We ran HSE06 hybrid DFT on hexagonal SrNi2Al3 (space group P6/mmm, #191) and found that its volume is 17.2 Å^3/atom.